## LiSrSeBr [R-3m]
hybrid DFT (HSE06) results
calculated E$_g$^dir: 4.54 eV
calculated SOC-corrected band gap: 4.18 eV
calculated min. direct gap (incl. SOC): 4.40 eV

## half-Heusler NbRuSb
hybrid DFT (HSE06) results
calculated E$_g$^dir: 2.33 eV

## Rb4Mn3F10 [I4/mmm]
hybrid DFT (HSE06) results
calculated E$_g$^dir: 5.29 eV

## HP-Bi$_2$O$_3$
hybrid DFT (HSE06) results
calculated E$_g$^dir: 2.58 eV
experimental value: Bi2O3 (β, tetragonal, P-421c): band gap 2.58 eV

## MgS [F$\bar{4}$3m, #216]
r2SCANh results
calculated E$_g$^dir: 4.73 eV
theoretical density: 2.07 g cm⁻³
energy above the convex hull of competing phases: 32 meV atom⁻¹
experimental value: MgS (Fm-3m): density 2.66 g/cm³ (calculated from X-ray cell)

## AgMnS$_4$Sn [Imma, #74]
hybrid DFT (HSE06) results
calculated E$_g$^dir: 0.86 eV
calculated SOC-corrected band gap: 0.72 eV

## Li$_2$MnNa$_2$O$_4$ [C2/m, #12]
hybrid DFT (HSE06) results
calculated E$_g$^dir: 3.18 eV

## Bi2Se2S [Pnma]
r2SCAN+rVV10 results
calculated E$_g$^dir: 1.37 eV

## CoLaO$_3$ [P6$_3$/mmc, #194], spin-paired calculation
DFT (r2SCAN) results
calculated E$_g$^dir: 0.83 eV
experimental value: CoLaO3 (R-3c): band gap 0.3 eV

## InMoO$_4$ [C2/c, #15]
r2SCAN+U results
calculated E$_g$^dir: 1.55 eV

## CdHg$_2$S$_3$SeZn [Pmm2, #25]
hybrid DFT (HSE06) results
calculated E$_g$^dir: 0.96 eV

## AgKO$_4$P [Pna2$_1$, #33]
DFT (r2SCAN) results
calculated E$_g$^dir: 0.45 eV

## RaSiO3 [P212121]
hybrid DFT (HSE06) results
calculated E$_g$^dir: 5.88 eV

## Au$_2$F$_8$Ni [P2$_1$/c, #14]
r2SCAN+U results
calculated E$_g$^dir: 2.41 eV
calculated SOC-corrected band gap: 2.25 eV

## GeKO$_4$Tl [P2$_1$/m, #11]
hybrid DFT (HSE06) results
calculated E$_g$^dir: 2.65 eV
calculated SOC-corrected band gap: 2.66 eV
calculated min. direct gap (incl. SOC): 2.66 eV

## Li$_2$PbPuSe$_4$ [P2/m, #10]
hybrid DFT (HSE06) results
calculated E$_g$^dir: 0.52 eV

## HfK$_2$O$_6$Pu [Fm$\bar{3}$m, #225]
hybrid DFT (HSE06) results
calculated E$_g$^dir: 2.22 eV

## Cu$_3$OPSe$_3$ [Cm, #8]
hybrid DFT (HSE06) results
calculated E$_g$^dir: 1.74 eV
calculated SOC-corrected band gap: 1.39 eV
theoretical density: 5.09 g cm⁻³
energy above the convex hull of competing phases: 95 meV atom⁻¹

## MgS$_3$Zn$_2$ [Cc, #9]
hybrid DFT (HSE06) results
calculated E$_g$^dir: 3.73 eV

## Ge$_2$K$_3$LaO$_7$ [P6$_3$/mmc, #194]
DFT (r2SCAN) results
calculated E$_g$^dir: 3.87 eV

## LiSe$_4$UY [Imma, #74]
hybrid DFT (HSE06) results
calculated E$_g$^dir: 2.30 eV

## BaV4O9 [P4/n]
r2SCANh results
calculated E$_g$^dir: 3.21 eV
theoretical density: 3.93 g cm⁻³
energy above the convex hull of competing phases: 18 meV atom⁻¹

## Ba$_2$O$_6$SmU [I4/m, #87]
hybrid DFT (HSE06) results
remark: 4f levels left out
calculated E$_g$^dir: 3.95 eV

## Ge$_2$SiSn [I$\bar{4}$2d, #122]
hybrid DFT (HSE06) results
calculated E$_g$^dir: 1.05 eV